DFT-r2SCAN predicts that monoclinic AgGeSbO5 (No. 15) (at 300 K) has a lattice thermal conductivity within one 100 nm grain (a) of 2.5 W/(m K), a lattice thermal conductivity within one 100 nm grain (b) of 2.0 W/(m K) and a lattice thermal conductivity within one 100 nm grain (c) of 2.3 W/(m K).

r2SCAN+rVV10 gives rhombohedral CmHCl2 (No. 160) (at 300 K) a lattice thermal conductivity within one 100 nm grain (a) of 8.0 W/(m K), a lattice thermal conductivity within one 100 nm grain (b) of 8.0 W/(m K) and a lattice thermal conductivity within one 100 nm grain (c) of 0.62 W/(m K).

DFT-r2SCAN gives orthorhombic SnB4O7 (No. 31) (at 300 K) a lattice thermal conductivity within one 100 nm grain (a) of 3.3 W/(m K), a lattice thermal conductivity within one 100 nm grain (b) of 6.6 W/(m K) and a lattice thermal conductivity within one 100 nm grain (c) of 6.0 W/(m K).

DFT-r2SCAN predicts that tetragonal TaON (No. 109) (at 600 K) has a lattice thermal conductivity within one 100 nm grain (a) of 5.3 W/(m K), a lattice thermal conductivity within one 100 nm grain (b) of 5.3 W/(m K) and a lattice thermal conductivity within one 100 nm grain (c) of 1.8 W/(m K).

r2SCAN+rVV10 predicts that tetragonal ZnInAlTe4 (No. 82) (at 300 K) has a lattice thermal conductivity within one 100 nm grain (a) of 2.3 W/(m K), a lattice thermal conductivity within one 100 nm grain (b) of 2.3 W/(m K) and a lattice thermal conductivity within one 100 nm grain (c) of 2.7 W/(m K).

r2SCAN+rVV10 gives BaAu2SnS4 (C2221) (at 600 K) a lattice thermal conductivity within one 100 nm grain (a) of 0.85 W/(m K), a lattice thermal conductivity within one 100 nm grain (b) of 0.36 W/(m K) and a lattice thermal conductivity within one 100 nm grain (c) of 0.41 W/(m K).

DFT-r2SCAN gives SrB4S7 (Pmn21) (at 600 K) a lattice thermal conductivity within one 100 nm grain (a) of 1.4 W/(m K), a lattice thermal conductivity within one 100 nm grain (b) of 2.2 W/(m K) and a lattice thermal conductivity within one 100 nm grain (c) of 2.4 W/(m K).

DFT-r2SCAN predicts that hexagonal Y2CuAuO4 (No. 187) (at 600 K) has a lattice thermal conductivity within one 100 nm grain (a) of 3.5 W/(m K), a lattice thermal conductivity within one 100 nm grain (b) of 3.5 W/(m K) and a lattice thermal conductivity within one 100 nm grain (c) of 3.1 W/(m K).

DFT-r2SCAN predicts that orthorhombic Ca2NbN3 (No. 36) (at 300 K) has a lattice thermal conductivity within one 100 nm grain (a) of 7.0 W/(m K), a lattice thermal conductivity within one 100 nm grain (b) of 7.8 W/(m K) and a lattice thermal conductivity within one 100 nm grain (c) of 13 W/(m K).

DFT-r2SCAN predicts that Zn3MnS4 (P3m1) (at 300 K) has a lattice thermal conductivity within one 100 nm grain (a) of 8.6 W/(m K), a lattice thermal conductivity within one 100 nm grain (b) of 8.6 W/(m K) and a lattice thermal conductivity within one 100 nm grain (c) of 6.2 W/(m K).

DFT-r2SCAN gives orthorhombic GdY3V4O16 (No. 21) (at 600 K) a lattice thermal conductivity within one 100 nm grain (a) of 3.8 W/(m K), a lattice thermal conductivity within one 100 nm grain (b) of 2.7 W/(m K) and a lattice thermal conductivity within one 100 nm grain (c) of 2.7 W/(m K).

DFT-r2SCAN predicts that monoclinic CaP2S6 (No. 15) (at 300 K) has a lattice thermal conductivity within one 100 nm grain (a) of 0.76 W/(m K), a lattice thermal conductivity within one 100 nm grain (b) of 0.71 W/(m K) and a lattice thermal conductivity within one 100 nm grain (c) of 1.5 W/(m K).

DFT-r2SCAN predicts that Ag2ScInO4 (P-3m1) (at 300 K) has a lattice thermal conductivity within one 100 nm grain (a) of 11 W/(m K), a lattice thermal conductivity within one 100 nm grain (b) of 11 W/(m K) and a lattice thermal conductivity within one 100 nm grain (c) of 12 W/(m K).

r2SCAN+U predicts that rhombohedral LaCr3(BO3)4 (No. 155) (at 300 K) has a lattice thermal conductivity within one 100 nm grain (a) of 6.4 W/(m K), a lattice thermal conductivity within one 100 nm grain (b) of 6.4 W/(m K) and a lattice thermal conductivity within one 100 nm grain (c) of 5.8 W/(m K).

DFT-r2SCAN gives monoclinic Sr2PdSn2O8 (No. 12) (at 600 K) a lattice thermal conductivity within one 100 nm grain (a) of 2.6 W/(m K), a lattice thermal conductivity within one 100 nm grain (b) of 3.9 W/(m K) and a lattice thermal conductivity within one 100 nm grain (c) of 3.8 W/(m K).

DFT-r2SCAN predicts that orthorhombic MgMnVS4 (No. 44) (at 600 K) (remark: metallic, and in good metals electrons carry most of the heat; the lattice part leaves out scattering by electrons, so may be too high) has a lattice thermal conductivity within one 100 nm grain (a) of 2.0 W/(m K), a lattice thermal conductivity within one 100 nm grain (b) of 1.9 W/(m K) and a lattice thermal conductivity within one 100 nm grain (c) of 1.9 W/(m K).

r2SCAN+rVV10 gives orthorhombic Cu3NbTe2Se2 (No. 35) (at 600 K) a lattice thermal conductivity within one 100 nm grain (a) of 1.7 W/(m K), a lattice thermal conductivity within one 100 nm grain (b) of 1.6 W/(m K) and a lattice thermal conductivity within one 100 nm grain (c) of 1.6 W/(m K).

DFT-r2SCAN predicts that AgV2O6 (P-1) (at 300 K) has a lattice thermal conductivity within one 100 nm grain (a) of 6.1 W/(m K), a lattice thermal conductivity within one 100 nm grain (b) of 4.1 W/(m K) and a lattice thermal conductivity within one 100 nm grain (c) of 4.0 W/(m K).

DFT-r2SCAN predicts that rhombohedral KZn4Sb3O12 (No. 146) (at 300 K) has a lattice thermal conductivity within one 100 nm grain (a) of 2.8 W/(m K), a lattice thermal conductivity within one 100 nm grain (b) of 2.8 W/(m K) and a lattice thermal conductivity within one 100 nm grain (c) of 3.3 W/(m K).

r2SCAN+rVV10 gives tetragonal ordered Mg0.25Hg0.25Zn0.5Se (No. 121) (at 300 K) a lattice thermal conductivity within one 100 nm grain (a) of 1.8 W/(m K), a lattice thermal conductivity within one 100 nm grain (b) of 1.8 W/(m K) and a lattice thermal conductivity within one 100 nm grain (c) of 1.2 W/(m K).

r2SCAN+rVV10 predicts that Cs2Y2PaSe6 (C2/m) (at 600 K) has a lattice thermal conductivity within one 100 nm grain (a) of 0.78 W/(m K), a lattice thermal conductivity within one 100 nm grain (b) of 0.79 W/(m K) and a lattice thermal conductivity within one 100 nm grain (c) of 0.44 W/(m K).

DFT-r2SCAN predicts that monoclinic LaTaN3 (No. 8) (at 300 K) has a lattice thermal conductivity within one 100 nm grain (a) of 3.6 W/(m K), a lattice thermal conductivity within one 100 nm grain (b) of 7.0 W/(m K) and a lattice thermal conductivity within one 100 nm grain (c) of 3.4 W/(m K).

DFT-r2SCAN gives monoclinic RbGdW2O8 (No. 15) (at 600 K) a lattice thermal conductivity within one 100 nm grain (a) of 1.5 W/(m K), a lattice thermal conductivity within one 100 nm grain (b) of 1.2 W/(m K) and a lattice thermal conductivity within one 100 nm grain (c) of 1.9 W/(m K).

DFT-r2SCAN predicts that trigonal AgMgGaF6 (No. 163) (at 300 K) has a lattice thermal conductivity within one 100 nm grain (a) of 2.1 W/(m K), a lattice thermal conductivity within one 100 nm grain (b) of 2.1 W/(m K) and a lattice thermal conductivity within one 100 nm grain (c) of 0.95 W/(m K).

r2SCAN+rVV10 predicts that P2S3 (Pmn21) (at 600 K) has a lattice thermal conductivity within one 100 nm grain (a) of 3.5 W/(m K), a lattice thermal conductivity within one 100 nm grain (b) of 0.40 W/(m K) and a lattice thermal conductivity within one 100 nm grain (c) of 1.7 W/(m K).

r2SCAN+U predicts that orthorhombic SrLaCoO4 (No. 63) (at 300 K) has a lattice thermal conductivity within one 100 nm grain (a) of 3.6 W/(m K), a lattice thermal conductivity within one 100 nm grain (b) of 2.6 W/(m K) and a lattice thermal conductivity within one 100 nm grain (c) of 3.7 W/(m K).

DFT-r2SCAN predicts that PbFCl-type NdOCl (at 300 K) has a lattice thermal conductivity within one 100 nm grain (a) of 6.2 W/(m K), a lattice thermal conductivity within one 100 nm grain (b) of 6.2 W/(m K) and a lattice thermal conductivity within one 100 nm grain (c) of 1.5 W/(m K).

DFT-r2SCAN gives trigonal KPtIO6 (No. 149) (at 600 K) a lattice thermal conductivity within one 100 nm grain (a) of 4.3 W/(m K), a lattice thermal conductivity within one 100 nm grain (b) of 4.3 W/(m K) and a lattice thermal conductivity within one 100 nm grain (c) of 0.47 W/(m K).

r2SCAN+U gives schafarzikite-type NiSb2O4 (at 300 K) a lattice thermal conductivity within one 100 nm grain (a) of 2.1 W/(m K), a lattice thermal conductivity within one 100 nm grain (b) of 2.1 W/(m K) and a lattice thermal conductivity within one 100 nm grain (c) of 3.0 W/(m K).

r2SCAN+rVV10 gives Ag2In2Te3S (C2) (at 300 K) a lattice thermal conductivity within one 100 nm grain (a) of 0.63 W/(m K), a lattice thermal conductivity within one 100 nm grain (b) of 0.61 W/(m K) and a lattice thermal conductivity within one 100 nm grain (c) of 0.56 W/(m K).

DFT-r2SCAN gives monoclinic FePSe (No. 14) (at 300 K) a lattice thermal conductivity within one 100 nm grain (a) of 15 W/(m K), a lattice thermal conductivity within one 100 nm grain (b) of 18 W/(m K) and a lattice thermal conductivity within one 100 nm grain (c) of 17 W/(m K).

r2SCAN+U predicts that triclinic CuNi2TeO6 (No. 1) (at 300 K) has a lattice thermal conductivity within one 100 nm grain (a) of 5.6 W/(m K), a lattice thermal conductivity within one 100 nm grain (b) of 5.0 W/(m K) and a lattice thermal conductivity within one 100 nm grain (c) of 5.1 W/(m K).